- Er2GeCl2 (P-3m1, no. 164): r2SCAN+rVV10 m_e* (DOS) 0.99 m0, effective density of states for electrons at T = 300 K 2.5e+19 cm⁻³, energy offset of the second conduction band from the first 2.46 eV, m_h 0.94 m0, hole density-of-states effective mass 2.3 m0, valence-band effective DOS at 300 K 8.7e+19 cm⁻³
- Mg2AsN3 (Cmc2_1, no. 36): r2SCAN meta-GGA m_e* (DOS) 0.30 m0, effective density of states for electrons at T = 300 K 4e+18 cm⁻³, energy offset of the second conduction band from the first 1.69 eV, m_h 1.4 m0, hole density-of-states effective mass 3.0 m0, valence-band effective DOS at 300 K 1.3e+20 cm⁻³
- GdI3O9 (P2_1/c, no. 14): r2SCAN meta-GGA m_e* (DOS) 2.9 m0, effective density of states for electrons at T = 300 K 1.2e+20 cm⁻³, ΔE to next CB (same spin) 0.00 eV, separation between E_c↑ and E_c↓ 0.02 eV, m_h 5.1 m0, hole density-of-states effective mass 3.2 m0
- CoCs2Cl4 (Pnma, no. 62): r2SCAN+U+rVV10 m_e* (DOS) 15 m0, effective density of states for electrons at T = 300 K 1.5e+21 cm⁻³, ΔE to next CB (same spin) 0.00 eV, m_h 13 m0, hole density-of-states effective mass 8.2 m0, valence-band effective DOS at 300 K 5.9e+20 cm⁻³
- MnCu2Cl6 (P2_1/c, no. 14): r2SCAN+U m_e* (DOS) 2.9 m0, effective density of states for electrons at T = 300 K 1.3e+20 cm⁻³, ΔE to next CB (same spin) 0.06 eV, m_h 5.8 m0, hole density-of-states effective mass 7.3 m0, valence-band effective DOS at 300 K 4.9e+20 cm⁻³
- C10H7FN2O2 (P2_1, no. 4): r2SCAN+rVV10 m_e* (DOS) 4.9 m0, effective density of states for electrons at T = 300 K 2.7e+20 cm⁻³, energy offset of the second conduction band from the first 0.00 eV, m_h 28 m0, hole density-of-states effective mass 20 m0, valence-band effective DOS at 300 K 2.3e+21 cm⁻³
- C9H10Br2O (P-1, no. 2): r2SCAN+rVV10 m_e* (DOS) 1.6 m0, effective density of states for electrons at T = 300 K 5e+19 cm⁻³, energy offset of the second conduction band from the first 0.19 eV, m_h 3.4 m0, hole density-of-states effective mass 3.8 m0, valence-band effective DOS at 300 K 1.9e+20 cm⁻³
- AuKH2F8 (C2/m, no. 12): r2SCAN meta-GGA m_e* (DOS) 8.7 m0, effective density of states for electrons at T = 300 K 6.5e+20 cm⁻³, energy offset of the second conduction band from the first 0.06 eV, m_h 4.3 m0, hole density-of-states effective mass 6.2 m0, valence-band effective DOS at 300 K 3.8e+20 cm⁻³